r2SCAN run on Ti3Ni2Pd [P4/mmm] finished: electric field gradient V_zz at Ni = -1.11 ×10²¹ V/m², nickel electric field gradient (EFG) asymmetry parameter = 0.00, magnitude of the Ni quadrupole coupling constant = 4.34 MHz, highest NQR transition frequency for Ni = 2.17 MHz, electric field gradient V_zz at Pd = 0.97 ×10²¹ V/m², palladium electric field gradient (EFG) asymmetry parameter = 0.00
r2SCAN run on Dy3CuSiS7 [P6_3] finished: electric field gradient V_zz at Cu = 9.20 ×10²¹ V/m², copper electric field gradient (EFG) asymmetry parameter = 0.00, magnitude of the Cu quadrupole coupling constant = 49.0 MHz, highest NQR transition frequency for Cu = 24.5 MHz, electric field gradient V_zz at Si = -0.91 ×10²¹ V/m², silicon electric field gradient (EFG) asymmetry parameter = 0.00
r2SCAN run on CrSnSe3 [R-3] finished: electric field gradient V_zz at Se = 10.6 ×10²¹ V/m², selenium electric field gradient (EFG) asymmetry parameter = 0.82
r2SCAN+rVV10 run on CuAlI2Br2 [C2] finished: electric field gradient V_zz at Br = 26.2 ×10²¹ V/m², bromine electric field gradient (EFG) asymmetry parameter = 0.72, magnitude of the Br quadrupole coupling constant = 196 MHz, highest NQR transition frequency for Br = 106 MHz
r2SCAN run on Zr5Al3N [P6_3/mcm] finished: electric field gradient V_zz at Al = 1.49 ×10²¹ V/m², aluminum electric field gradient (EFG) asymmetry parameter = 0.11, magnitude of the Al quadrupole coupling constant = 5.29 MHz, highest NQR transition frequency for Al = 1.58 MHz, electric field gradient V_zz at N = -1.45 ×10²¹ V/m², nitrogen electric field gradient (EFG) asymmetry parameter = 0.00
r2SCAN run on D019 ZrNi3 [P63/mmc] finished: electric field gradient V_zz at Zr = -3.21 ×10²¹ V/m², zirconium electric field gradient (EFG) asymmetry parameter = 0.00, magnitude of the Zr quadrupole coupling constant = 13.7 MHz, highest NQR transition frequency for Zr = 4.10 MHz, electric field gradient V_zz at Ni = 3.30 ×10²¹ V/m², nickel electric field gradient (EFG) asymmetry parameter = 0.90
r2SCAN run on LaCo2Ru [R3m] finished: electric field gradient V_zz at La = -14.1 ×10²¹ V/m², lanthanum electric field gradient (EFG) asymmetry parameter = 0.00, magnitude of the La quadrupole coupling constant = 70.3 MHz, highest NQR transition frequency for La = 15.1 MHz, electric field gradient V_zz at Ru = 8.68 ×10²¹ V/m², ruthenium electric field gradient (EFG) asymmetry parameter = 0.00
r2SCAN run on Sc6SbAs2Se3 [C2/m] finished: electric field gradient V_zz at Sb = -0.95 ×10²¹ V/m², antimony electric field gradient (EFG) asymmetry parameter = 0.65, magnitude of the Sb quadrupole coupling constant = 12.5 MHz, highest NQR transition frequency for Sb = 3.51 MHz, electric field gradient V_zz at As = 0.49 ×10²¹ V/m², arsenic electric field gradient (EFG) asymmetry parameter = 0.65
r2SCAN+rVV10 run on C9H20ClO3PV [P-1] finished: electric field gradient V_zz at V = 5.45 ×10²¹ V/m², vanadium electric field gradient (EFG) asymmetry parameter = 0.07, magnitude of the V quadrupole coupling constant = 6.85 MHz, highest NQR transition frequency for V = 1.47 MHz, electric field gradient V_zz at P = 4.34 ×10²¹ V/m², phosphorus electric field gradient (EFG) asymmetry parameter = 0.25
r2SCAN+U run on CoFeAlO4 [P4_1] finished: electric field gradient V_zz at Co = 10.5 ×10²¹ V/m², cobalt electric field gradient (EFG) asymmetry parameter = 0.62, magnitude of the Co quadrupole coupling constant = 107 MHz, highest NQR transition frequency for Co = 21.9 MHz, electric field gradient V_zz at Fe = 2.76 ×10²¹ V/m², iron electric field gradient (EFG) asymmetry parameter = 0.42
r2SCAN+rVV10 run on C14H16MnN2O6 [P2_1/c] finished: electric field gradient V_zz at N = -7.86 ×10²¹ V/m², nitrogen electric field gradient (EFG) asymmetry parameter = 0.25, magnitude of the N quadrupole coupling constant = 3.88 MHz, highest NQR transition frequency for N = 3.15 MHz, electric field gradient V_zz at Mn = -1.00 ×10²¹ V/m², manganese electric field gradient (EFG) asymmetry parameter = 0.84
r2SCAN run on Li3CaVN3 [R-3] finished: electric field gradient V_zz at Li = -0.162 ×10²¹ V/m², lithium electric field gradient (EFG) asymmetry parameter = 0.39, magnitude of the Li quadrupole coupling constant = 0.156 MHz, highest NQR transition frequency for Li = 0.080 MHz, electric field gradient V_zz at Ca = -1.45 ×10²¹ V/m², calcium electric field gradient (EFG) asymmetry parameter = 0.00
r2SCAN run on Ba5Ag5Zn2 [C2/m] finished: electric field gradient V_zz at Zn = 4.56 ×10²¹ V/m², zinc electric field gradient (EFG) asymmetry parameter = 0.28, magnitude of the Zn quadrupole coupling constant = 13.5 MHz, highest NQR transition frequency for Zn = 3.98 MHz
r2SCAN+rVV10 run on K2Tl2S3 [C2/m] finished: electric field gradient V_zz at K = 2.98 ×10²¹ V/m², potassium electric field gradient (EFG) asymmetry parameter = 0.28, magnitude of the K quadrupole coupling constant = 4.35 MHz, highest NQR transition frequency for K = 2.20 MHz, electric field gradient V_zz at Tl = -22.7 ×10²¹ V/m², thallium electric field gradient (EFG) asymmetry parameter = 0.01
r2SCAN run on V2Ni9As [P4/mmm] finished: electric field gradient V_zz at V = 1.30 ×10²¹ V/m², vanadium electric field gradient (EFG) asymmetry parameter = 0.00, magnitude of the V quadrupole coupling constant = 1.63 MHz, highest NQR transition frequency for V = 0.350 MHz, electric field gradient V_zz at As = 3.67 ×10²¹ V/m², arsenic electric field gradient (EFG) asymmetry parameter = 0.00
r2SCAN run on GdNiSn [Pnma] finished: electric field gradient V_zz at Gd = 4.37 ×10²¹ V/m², gadolinium electric field gradient (EFG) asymmetry parameter = 0.71, magnitude of the Gd quadrupole coupling constant = 134 MHz, highest NQR transition frequency for Gd = 72.5 MHz, electric field gradient V_zz at Ni = 2.29 ×10²¹ V/m², nickel electric field gradient (EFG) asymmetry parameter = 0.92